Calculated properties

Formula & Symmetry & Theory & Result \\
\hline
Hf3ZrC4 & Pm-3m & HSE06 & unit cell volume 100.8 Å³; number of formula units Z 1 \\
monoclinic BaBiO3 & C2/m & SevenNet-l3i5 (machine-learned potential) & unit cell volume (Z = 4) 344.7 Å³ \\